Calculated properties

compound	space group	system	method	remark	result
SnPd6Sb2	P-62m, hexagonal	-	r²SCAN	-	abs. cross section per particle volume (small sphere in water, 400–700 nm) 21 μm²/μm³; abs. cross section per particle volume (small sphere in water, 700–1350 nm) 5.5 μm²/μm³
TiCuSi	Pnma	-	r²SCAN	-	calculated density 5.68 g/cm3; formation energy with respect to competing phases -39 meV per atom; cohesive energy of the solid 4.99 eV per atom; total DOS at the Fermi energy 0.56 per eV per atom
PbAlSb	P-3m1, trigonal	-	HSE06	-	average DOS within approximately ±0.2 eV of the Fermi level 0.130 states/eV per atom
Cu2PdNi	P4/mmm, tetragonal	double counting: fixed, bands: pbesol, kelvin: 600	PBEsol+DMFT at 600 K with a fixed double counting	-	magnetic-ion character at the poorer band edge in DMFT, set to 0 if gapless or if a wide band determines the gap 0.00 %
InCd2KSe4	I-42m, tetragonal	(001) in-plane biaxial strain of +3%	HSE06	doubtful: it relaxed to a cell whose proportions differ from the given one's by over 8%; without LO-TO splitting	top zone-centre optical mode 215 cm-1
Mn3BaGe2	P63/mmc, hexagonal	-	r²SCAN	-	interband ε2 at 0.5 eV 24; interband ε2 at 0.75 eV 17; interband ε2 at 1 eV 14; interband ε2 at 1.25 eV 18; interband ε2 at 1.5 eV 16; interband ε2 at 2 eV 10
Mn2MoB4	Immm, orthorhombic	-	r2SCAN + spin-orbit coupling	-	Mo orbital moment for magnetization along the a axis -0.003 μ_B; orbital moment μL of Mo for b-axis magnetisation 0.000 μ_B
Sn4PdSe3	Pm, monoclinic	-	r2SCAN+rVV10	-	λ at the reflectance dip 460 nm; reflectance at the dip 51 %
Cd3Zn4S7	Cm	neutral Zn vacancy (site 4 of 4), 28-atom cell, from the pure elements	GGA-PBEsol	-	defect formation enthalpy ΔHf 4.10 eV
GaNi3Ca2	P63/mmc, hexagonal	-	r²SCAN	-	reflectivity for light of wavelength 450 nm 51 %; reflectivity for light of wavelength 550 nm 54 %; reflectivity for light of wavelength 633 nm 63 %; reflectivity for light of wavelength 650 nm 64 %
Li6O5AsBr	F-43m, cubic	-	r2SCAN + spin-orbit coupling	-	valence-band split-off energy 0.13 eV; magnitude of the valence-band spin splitting 0.00 meV; conduction-band spin splitting 0.00 meV
Sc2HfAg	P4/mmm	-	r²SCAN	-	CIE L* 79; a* 4; CIE 1976 b* coordinate 7; colour coordinate C* (CIELAB) 8
InBa2SbSe5	Cmc21, orthorhombic	lattice parameters and atomic positions from r2SCAN+rVV10	evGW0	-	computed minimum direct band gap 2.38 eV
Cu3Fe4AuO8	R-3m	temperature: 300, grain: 50	r2SCAN+U	without scattering by spins	lattice thermal conductivity along the most conductive direction at 300 K (BTE, r2SCAN+U) 12.50 W/m·K; orientation-averaged κph at 300 K with all elements monoisotopic (Boltzmann transport, r2SCAN with a Hubbard U correction) 9.49 W/m·K; κL along a at 300 K (BTE, r2SCAN+U) 7.90 W/m·K; lattice thermal conductivity along the b axis at 300 K (BTE, r2SCAN+U) 7.90 W/m·K; κL along c at 300 K (r2SCAN+U, phonon BTE) 12.50 W/m·K
InPdZr2	P4/mmm, tetragonal	-	r²SCAN	-	unsigned quadrupole coupling constant (QCC) of Pd 23.3 MHz; highest ν_NQR(Pd) 6.99 MHz; Vzz at the In nucleus -12.5 ×10²¹ V/m²; η of the EFG at In 0.00; unsigned quadrupole coupling constant (QCC) of In 234 MHz; highest ν_NQR(In) 38.9 MHz
YBr	R-3m, rhombohedral	-	r2SCAN+rVV10	-	ΔE_hull 4 meV per atom; cohesive energy of the solid 4.38 eV per atom; calculated density 4.63 g/cm3
AgZnGaS3	Cm	at 600 K	r²SCAN	-	phonon frequency below which 50% of the heat is carried for a grain size of 100 nm 49 cm-1; phonon frequency below which 90% of the heat is carried for a grain size of 100 nm 134 cm-1
SnZnAg2S4	I-4, tetragonal	-	r²SCAN	without LO-TO splitting	top zone-centre optical mode 340 cm-1
ZrScCa2As4	P2/m, monoclinic	-	r²SCAN	metallic, and in good metals electrons carry most of the heat	bulk/shear modulus ratio 1.83; vl 5.18 km s⁻¹; transverse wave speed cT 2.91 km s⁻¹; average sound velocity 3.24 km s⁻¹; ΘD 338 K; minimal lattice thermal conductivity (k_min) 0.75 W/m·K
Ba4Nb3O10	I4/mmm	-	r²SCAN	-	interband ε2 at 3 eV 0.38; interband ε2 at 5 eV 3.3
CuAlTi2	P4/mmm, tetragonal	-	N12	-	average DOS within approximately ±0.2 eV of the Fermi level 1.216 states/eV per atom; average vF 2.844 10⁵ m/s
VCs2I3F	Immm, orthorhombic	+3% [010] uniaxial strain, lateral dimensions fixed	HSE06	-	lowest zone-center optical phonon frequency (negative if imaginary) -41.86 cm-1
GaInCuAgTe4	I-4, tetragonal	In antisite on the Ga site, in the growth regime where the defect forms most readily	r2SCAN+rVV10 with HSE06 band edges	-	defect formation energy ΔHD,q (q = 0, EF = EV) 0.04 eV
C4H14F2N2O10P2U2	P-1	-	r2SCAN+rVV10	-	U 5f PDOS per atom integrated over occupied states 2.6; U 5f-band center vs. VBM (occupied states) -1.54 eV; C 2p PDOS per atom integrated over occupied states 2.9; C 2p-band center vs. VBM (occupied states) -4.73 eV; P 3p PDOS per atom integrated over occupied states 1.4; P 3p-band center vs. VBM (occupied states) -4.96 eV